Simulation summary

When V_In in cubic InAuZr (F-43m, #216) (at the chemical potential limit most favorable to the defect) is calculated with r2SCAN with HSE06 band edges, the formation energy with Fermi level at valence band top (charge +3) is 2.91 eV, the formation energy with Fermi level at valence band top (charge +2) is 2.63 eV, the formation energy with Fermi level at valence band top (charge +1) is 2.85 eV, the formation energy with Fermi level at valence band top (charge 0) is 3.23 eV and the formation energy with Fermi level at valence band top (charge -1) is 3.75 eV.
When Te_Cd in orthorhombic Cd3TeS2 (Fdd2, #43) (16b site (0.02, 0.08, 0.51), under growth conditions most favorable to the defect) is calculated with r2SCAN+rVV10 with HSE06 band edges, the formation energy with Fermi level at valence band top (charge +2) is 0.53 eV, the formation energy with Fermi level at valence band top (charge +1) is 0.90 eV, the formation energy with Fermi level at valence band top (charge 0) is 1.78 eV, the formation energy with Fermi level at valence band top (charge -1) is 3.16 eV and the formation energy with Fermi level at valence band top (charge -2) is 4.96 eV.
When O on Te's site in Y2Te3 (R-3m) (site 6c at 0 0 0.22, in the growth that favours it most) is calculated with r2SCAN+rVV10 with HSE06 band edges, the formation energy with Fermi level at valence band top (charge 0) is 0.90 eV.
When H_i in monoclinic Sn2CdCaSe4 (P2/m, #10) (at the chemical potential limit most favorable to the defect) is calculated with r2SCAN+rVV10 with HSE06 band edges, the formation energy with Fermi level at valence band top (charge +1) is 1.57 eV and the formation energy with Fermi level at valence band top (charge -1) is 1.91 eV.
We ran r2SCAN with HSE06 band edges on Cu on Be's site in BeCN2 (I-4m2) (in equilibrium with the phases into which the crystal would decompose) and found that its formation energy with Fermi level at valence band top (charge +1) is 1.55 eV, its formation energy with Fermi level at valence band top (charge 0) is 1.90 eV and its formation energy with Fermi level at valence band top (charge -1) is 3.62 eV.
We ran r2SCAN with HSE06 band edges on Co_Si in orthorhombic Ba5Si2N6 (P212121, #19) (4a position, fractional coordinates 0.19, 0.63, 0.81, equilibrated with the crystal's decomposition phases) (remark: further charges may be stable) and found that its formation energy with Fermi level at valence band top (charge -3) is 8.10 eV.
When Al_Sn in monoclinic tin(IV) selenite (P21/c, #14) (at the chemical potential limit most favorable to the defect) is calculated with r2SCAN with HSE06 band edges (remark: further charges may be stable), the formation energy with Fermi level at valence band top (charge 0) is 1.38 eV and the formation energy with Fermi level at valence band top (charge -1) is 2.58 eV.
When F_Se in tetragonal silicon diselenide (I4/mcm, #140) (at the chemical potential limit most favorable to the defect) is calculated with r2SCAN+rVV10 with HSE06 band edges, the formation energy with Fermi level at valence band top (charge +1) is 1.10 eV, the formation energy with Fermi level at valence band top (charge 0) is 1.70 eV and the formation energy with Fermi level at valence band top (charge -1) is 3.46 eV.
We ran r2SCAN with HSE06 band edges on O_i in triclinic Ba3Nb2O18P4 (P-1, #2) (at the chemical potential limit most favorable to the defect) (remark: further charges may be stable) and found that its formation energy with Fermi level at valence band top (charge +4) is -0.08 eV, its formation energy with Fermi level at valence band top (charge +3) is -0.41 eV, its formation energy with Fermi level at valence band top (charge +2) is 0.07 eV, its formation energy with Fermi level at valence band top (charge +1) is 0.49 eV, its formation energy with Fermi level at valence band top (charge 0) is 1.74 eV and its formation energy with Fermi level at valence band top (charge -2) is 7.97 eV.
We ran r2SCAN+rVV10 with HSE06 band edges on V_C in triclinic C7H10Al3FNO12P3 (P-1, #2) (chemical potentials from equilibrium with the compound's decomposition products, position 2i, (x, y, z) = (0.08, 0.24, 0.3)) (remark: further charges may be stable) and found that its formation energy with Fermi level at valence band top (charge 0) is 0.43 eV and its formation energy with Fermi level at valence band top (charge -1) is 6.08 eV.
When Se_S in beta-gallium(II) sulfide (at the chemical potential limit most favorable to the defect) is calculated with r2SCAN+rVV10 with HSE06 band edges, the formation energy with Fermi level at valence band top (charge 0) is 0.04 eV.
When Sb_Sn in tetragonal SnCd2GeP4 (I-4, #82) (at the chemical potential limit most favorable to the defect) is calculated with r2SCAN with HSE06 band edges, the formation energy with Fermi level at valence band top (charge +1) is 0.19 eV, the formation energy with Fermi level at valence band top (charge 0) is 1.46 eV and the formation energy with Fermi level at valence band top (charge -1) is 2.97 eV.
When Dy on Li's site in K2LiAlH6 (R-3m) (in equilibrium with the phases into which the crystal would decompose) is calculated with r2SCAN with HSE06 band edges, the formation energy with Fermi level at valence band top (charge +2) is -0.97 eV, the formation energy with Fermi level at valence band top (charge +1) is 1.18 eV, the formation energy with Fermi level at valence band top (charge 0) is 4.11 eV, the formation energy with Fermi level at valence band top (charge -1) is 8.17 eV and the formation energy with Fermi level at valence band top (charge -2) is 12.40 eV.
We ran r2SCAN with HSE06 band edges on Ho_In in trigonal InScCu2O4 (P-3m1, #164) (at the chemical potential limit most favorable to the defect) and found that its formation energy with Fermi level at valence band top (charge 0) is 0.47 eV.
We ran r2SCAN with HSE06 band edges on P on Si's site in AgCuHgSiSe4 (I-4) (in the growth that favours it most) and found that its formation energy with Fermi level at valence band top (charge +1) is 0.54 eV and its formation energy with Fermi level at valence band top (charge 0) is 1.38 eV.
When Zr_Ca in orthorhombic Zr2CaTeO8 (Cmmm, #65) (at the chemical potential limit most favorable to the defect) is calculated with r2SCAN with HSE06 band edges (remark: further charges may be stable), the formation energy with Fermi level at valence band top (charge +2) is -3.85 eV, the formation energy with Fermi level at valence band top (charge +1) is -1.09 eV and the formation energy with Fermi level at valence band top (charge 0) is 1.02 eV.